Within DFT-LDA, CsAsO2 in P3121 is found to have an E_form of -1.6 eV/atom.

Within r²SCAN+rVV10, cesium magnesium zinc arsenide (Cs₂MgZnAs₂) in P-4m2 is found to have an E_form of -0.7 eV/atom.

Within r²SCAN+rVV10, zinc cobalt sulfide (Zn₂CoS₃) in I-4m2 is found to have an E_form of -0.8 eV/atom.

AgAuIn2 in P21/c (2 + 2 superlattice) was studied in HSE06 hybrid DFT, where its E_form equals -0.1 eV/atom.

Within r²SCAN+rVV10, RbTlGeS₃ in C2/m is found to have an E_form of -0.8 eV/atom.

gold ruthenium oxide (AuRu₁₁O₄₈) in P1 was studied in r²SCAN+rVV10, where its E_form equals -0.5 eV/atom.

Ca2CdAsBi in Cmc21 was studied in GGA-PBEsol, where its E_form equals -0.8 eV/atom.

sodium vanadium selenide (Na₃V₅Se₁₀) in P1 was studied in r2SCAN meta-GGA, where its E_form equals -1.1 eV/atom.

FeIr intermetallic in P-6m2 was studied in r2SCAN meta-GGA, where its E_form equals -0.1 eV/atom.

barium lead hafnium oxide (BaPbHf₂O₆) in Fm-3m was studied in HSE06 hybrid DFT, where its E_form equals -3.0 eV/atom.

lead bismuth selenide (Pb₃Bi₂Se₆) in R-3m was studied in rev-vdW-DF2, where its E_form equals -0.5 eV/atom.

Within r2SCAN meta-GGA, lithium scandium zirconium nitride (Li₄Sc₇Zr₁₀N₁₉) in P3m1 is found to have an E_form of -1.9 eV/atom.

C₁₀H₈Br₂CdCl₂N₂ in P2₁/c was studied in r²SCAN+rVV10, where its E_form equals -0.2 eV/atom.

Within r²SCAN+rVV10, YZr₄O₃N₃I₄ in Pmm2 is found to have an E_form of -2.3 eV/atom.

Within r2SCAN meta-GGA, scandium palladium antimonide (ScPd₂Sb) in Fm-3m is found to have an E_form of -0.8 eV/atom.

Within r2SCAN meta-GGA, magnesium chromium tantalum nitride (Mg₂CrTaN₄) in P2/m is found to have an E_form of -1.2 eV/atom.

calcium silver bismuth telluride (CaAgBiTe₃) in P3m1 was studied in r²SCAN+rVV10, where its E_form equals -0.7 eV/atom.

BeCuAgGeS₄ in I-4 was studied in MACE-MPA-0 (machine-learned potential), where its E_form equals -0.4 eV/atom.

Within r²SCAN+U+rVV10, AuCr₂SbO₄ in P3 is found to have an E_form of -1.8 eV/atom.

Within r²SCAN+rVV10, PtSi2As2 in P21/c is found to have an E_form of -0.2 eV/atom.

Within r2SCAN meta-GGA, Li₃Ag₄AuSi₄P₈ in P2 is found to have an E_form of -0.3 eV/atom.

Within SevenNet-l3i5 (machine-learned potential), magnesium neodymium cobalt phosphide (MgNdCo₂P₂) in P-3m1 is found to have an E_form of -0.8 eV/atom.

Within MACE-MPA-0 (machine-learned potential), Ag2BaNb2O7 in I4/mmm is found to have an E_form of -2.2 eV/atom.

Ta4InGa in C2/m was studied in GGA-PBEsol, where its E_form equals 0.0 eV/atom.

When ZrPt (Cmcm) is measured, the formation enthalpy is -190 kJ/mol, or -0.99 eV/atom. Within r2SCAN meta-GGA, ZrPt intermetallic in Pmma is found to have an E_form of -1.1 eV/atom.

Within PET-MAD-S 1.6 (machine-learned potential), In2AlSe4 in I-4 is found to have an E_form of -0.7 eV/atom.

Ga₂AlP₂As in I4/mmm was studied in BEEF-vdW, where its E_form equals -0.1 eV/atom.

ZnScRhO4 in Imma was studied in r2SCAN meta-GGA, where its E_form equals -2.2 eV/atom.

Within r2SCAN meta-GGA, Rh₂CrIn intermetallic in Fm-3m is found to have an E_form of -0.3 eV/atom.

strontium tantalum selenide (SrTa₃Se₆) in P6₃/mcm was studied in r²SCAN+rVV10, where its E_form equals -1.2 eV/atom.

Within r2SCAN meta-GGA, Ba₂MnPt₃Sn₄ intermetallic in P-4m2 is found to have an E_form of -0.8 eV/atom.

Within DFT-LDA, LaYNi4In2 in P-6m2 is found to have an E_form of -0.4 eV/atom.